r²SCAN+rVV10 run on C2O3F2 (space group P2_12_12_1, no. 19) finished: unit cell volume (Z = 8) = 681.5 Å³